IrMo3 [Pm-3n], uniaxial [111] strain of +2%, laterally clamped / HSE12 / DOS near EF (about ±0.2 eV) 0.712 states/eV per atom / E_strain 8.228 meV atom⁻¹ / tension-positive uniaxial stress 8.319 GPa
PtNbHfS6 [P3m1], uniaxial [11-20] strain of +2%, laterally clamped / LDA / DOS near EF (about ±0.2 eV) 0.291 states/eV per atom
Sn2Ni3Cu3 [Fmmm], +1.5% equibiaxial strain in (100) / PBEsol / DOS near EF (about ±0.2 eV) 0.576 states/eV per atom / half-trace of the in-plane stress tensor (compression negative) 1.820 GPa
Pd3In4 [C2/m] / PBEsol / DOS near EF (about ±0.2 eV) 0.381 states/eV per atom
AlNiRh2 [Fm-3m], (110) surface plane, 6.2 Å thick / LDA / DOS near EF (about ±0.2 eV) 1.413 states/eV per atom / spin polarisation near the Fermi level -10.88 % / maximum local spin moment 0.479 Bohr magnetons
Zr2CN [Pnnm] / r2SCAN / DOS near EF (about ±0.2 eV) 0.314 states/eV per atom
Ag2RhMg3 [P4/mmm] / r2SCAN / DOS near EF (about ±0.2 eV) 0.278 states/eV per atom / modulus of rigidity (Hill average) 42.94 GPa / Hill-averaged Young's modulus 110.0 GPa / elastic stiffness coefficient c11 137.0 GPa / elastic stiffness coefficient c12 58.37 GPa / elastic stiffness coefficient c13 67.88 GPa
GaZn2AuBa [I4mm] / PBEsol / DOS near EF (about ±0.2 eV) 0.535 states/eV per atom / modulus of rigidity (Hill average) 15.81 GPa / Hill-averaged Young's modulus 43.76 GPa / elastic stiffness coefficient c11 109.2 GPa / elastic stiffness coefficient c12 22.62 GPa / elastic stiffness coefficient c13 54.22 GPa
Fe4Y2Si3Ge [Amm2] / r2SCAN / DOS near EF (about ±0.2 eV) 0.809 states/eV per atom
CoPtNiAl3 [P4mm] / PBEsol / DOS near EF (about ±0.2 eV) 0.489 states/eV per atom / modulus of rigidity (Hill average) 74.46 GPa / Hill-averaged Young's modulus 197.6 GPa / elastic stiffness coefficient c11 262.3 GPa / elastic stiffness coefficient c12 138.0 GPa / elastic stiffness coefficient c13 171.0 GPa
Al2GaLa2Sb [P-6m2] / TM / DOS near EF (about ±0.2 eV) 0.233 states/eV per atom
B1 TiC, uniaxial strain ∥ [110]: +0.5% / TPSS / DOS near EF (about ±0.2 eV) 0.147 states/eV per atom / E_strain 0.171 meV atom⁻¹ / tension-positive uniaxial stress 2.125 GPa
WV4Ta [F-43m] / optB88-vdW / DOS near EF (about ±0.2 eV) 0.413 states/eV per atom
Ni4PdMnFe2 [P4/mmm] / HSE03 / DOS near EF (about ±0.2 eV) 0.449 states/eV per atom / spin polarisation near the Fermi level -49.80 % / maximum local spin moment 3.746 Bohr magnetons
Sn5C4O [Immm], (001) in-plane biaxial strain of +3%, no out-of-plane cell relaxation / r2SCAN / DOS near EF (about ±0.2 eV) 0.156 states/eV per atom / half-trace of the in-plane stress tensor (compression negative) 9.651 GPa
RhRu2 [I4/mmm] / LDA / DOS near EF (about ±0.2 eV) 0.987 states/eV per atom / Fermi velocity averaged over the Fermi surface 5.274 10⁵ m/s
PdSbF6 [Fm-3m], (001) surface, 12.5 Å film / WC (remark: doubtful: this method may have relaxed the cell to another structure than the given one) / DOS near EF (about ±0.2 eV) 0.311 states/eV per atom
Sb2CrS6 [C2/m], isolated sheet, layer count 1 / LDA / DOS near EF (about ±0.2 eV) 0.317 states/eV per atom / spin polarisation near the Fermi level -48.79 % / maximum local spin moment 2.439 Bohr magnetons
AlNi6Ti [Pmm2], at the lattice parameters of TiCu6Al / vdW-DF-C09 / DOS near EF (about ±0.2 eV) 1.046 states/eV per atom
Mg2SbN [R-3m], at the lattice parameters of Mg2BiN / LDA / DOS near EF (about ±0.2 eV) 0.139 states/eV per atom
InMg5Si [P4/mmm] / HSE06 (remark: doubtful: the k-mesh, or the interpolation on it, may be too coarse) / DOS near EF (about ±0.2 eV) 0.294 states/eV per atom
WMn2AlB4 [Pmmm] / HISS / DOS near EF (about ±0.2 eV) 0.269 states/eV per atom / spin polarisation near the Fermi level -37.10 % / maximum local spin moment 2.879 Bohr magnetons
Pt6Y2P [R-3m] / HSE03 / DOS near EF (about ±0.2 eV) 0.288 states/eV per atom
IrMo3Ti4 [Pmmm] / r²SCAN+rVV10 / DOS near EF (about ±0.2 eV) 1.098 states/eV per atom
Al2Zn2MgBa [P-3m1] / PBEsol+D3(BJ) / DOS near EF (about ±0.2 eV) 0.425 states/eV per atom
Mo2Sm2C3 [C2/m], (110) surface plane, 9.8 Å thick / PBEsol / DOS near EF (about ±0.2 eV) 3.044 states/eV per atom / spin polarisation near the Fermi level 80.82 % / maximum local spin moment 5.526 Bohr magnetons
Hf2FeSi [Amm2] / r²SCAN+rVV10 / DOS near EF (about ±0.2 eV) 0.560 states/eV per atom / Fermi velocity averaged over the Fermi surface 2.791 10⁵ m/s
Sc3Co4Zn [R-3m] / r2SCAN / DOS near EF (about ±0.2 eV) 0.482 states/eV per atom
CaMg2Ag4 [I4/mmm] / HSE12s (remark: doubtful) / DOS near EF (about ±0.2 eV) 0.303 states/eV per atom
Zn2Cd2LaBa [P-3m1] / optB88-vdW / DOS near EF (about ±0.2 eV) 0.924 states/eV per atom
Cr3B4 [Immm], P = 4 GPa / r2SCAN / DOS near EF (about ±0.2 eV) 0.590 states/eV per atom
Sc3GeN [Pm-3m] / LDA / DOS near EF (about ±0.2 eV) 0.544 states/eV per atom